Simulation summary

Q: What does HSE06+BSE give for RhC6N6H3 (P-31m, trigonal)?
A: The refractive index at λ = 589 nm from the Bethe–Salpeter equation is 1.767.